First-principles data

crystal & symmetry & method & formation energy per atom [eV/atom] \\
\hline
Cu3 Sb1 Te4 & C2/m, no. 12 & r2SCAN+rVV10 & 0.01 \\
Cu1 O4 Tl1 V1 & Pna2$_1$, no. 33 & r2SCAN+U & -1.61 \\